Calculated properties

Q: What does r²SCANh give for Ti$_{15}$HfCa$_8$O$_{40}$ (Cm)?
A: The cell volume V is 1642 Å³ and the number of atoms in the cell is 128.

Q: What does HSE06+D3 give for LiPbI3 (Cmc21)?
A: The volume of the unit cell is 749.6 Å³, the number of formula units Z is 4 and the volume per atom is 37.48 Å³.

Q: What does revPBE+D3 give for zinc metasilicate (ZnSiO$_3$) (R32)?
A: The unit cell volume (hexagonal axes, Z = 6) is 273.7 Å³.

Task: estimate the DFT (r2SCAN) result for MoSb$_2$O$_8$ (P-1).
Answer: volume of the conventional unit cell (Z = 2) 321.2 Å³

Task: estimate the r²SCAN+rVV10 result for InCu$_6$P$_3$ (P3m1).
Answer: unit cell volume (Z = 2) 300.4 Å³

Task: estimate the DFT-PBEsol result for Pb3Hf2SnO9 (Cm).
Answer: conventional cell volume 419.7 Å³ and number of formula units Z 2

Task: estimate the DFT (LDA) result for Sn$_2$Pb$_3$GeP$_6$ (P31m).
Answer: conventional cell volume (Z = 1) 336.1 Å³

Task: estimate the MACE-MPA-0 (machine-learned potential) result for In2GaTe3 (C2/m).
Answer: unit cell volume 704.9 Å³, number of formula units Z 4 and volume per atom 29.37 Å³